SnHgCu₂Se₄ in Pmn2₁, #31 (temp. 300 K) was studied in r2SCAN+rVV10, where its cubic forces at classical thermal displacements percent of harmonic equals 24, its four phonon percent of heat carrying phonons scattering equals 23 and its tunnelling percent of conductivity equals 7. Within HSE06+D3, CdAlBiTe in R3m (remark: with spin-orbit coupling) is found to have an energy above competing phases of 57 meV/atom. Within GGA-PBEsol, ErKS₂ in R-3m, #166 (remark: not the ground state) is found to have a lowest optical phonon at the zone centre (negative if imaginary) of 99.82 cm⁻¹. Within r²SCAN, IrNiBaAs₂ in I-4m2, #119 is found to have a formation energy of -0.7 eV per atom. Within r2SCAN with HSE06 band edges, crystalline Mo₃VN₄ in contact with amorphous HfO₂ (remark: a learned potential made the glass; doubtful) is found to have a hole barrier of 4.03 eV. Mo₂TaN₃ in R32, #155 was studied in PET-OMat-S (machine-learned potential), where its formation energy equals -0.7 eV per atom. CsHIF in Cm, #8 was studied in r2SCAN+rVV10, where its nearest neighbours (H–F) equals 0.97 Å, its nearest neighbours (H–I) equals 2.27 Å and its nearest neighbours (Cs–F) equals 2.99 Å. C₃₃H₃₄BLiN₂O₆ in P1, #1 was studied in r2SCAN+rVV10, where its mean Bader charge (Li) equals 0.90 e, its mean Bader charge (B) equals 2.31 e, its mean Bader charge (C) equals 0.17 e, its mean Bader charge (O) equals -1.31 e, its mean Bader charge (N) equals -1.30 e and its mean Bader charge (H) equals 0.05 e.